Computed values

Ta2WCN2 [Amm2, no. 38] by r²SCAN -> bulk resistivity at room temperature 15 μΩ·cm
LiCo5 [P-62m, no. 189] by r²SCAN -> magnetic moment per atom 1.4 μB/atom
Sr3Y2Pd5 [P4/mmm, no. 123] by LDA -> ρ 7.33 g/cc, total density of states (TDOS) at EF 0.45 per eV per atom
SrPd3P [P4mm, no. 99] by r²SCAN -> magnetic moment per atom 0.0 μB/atom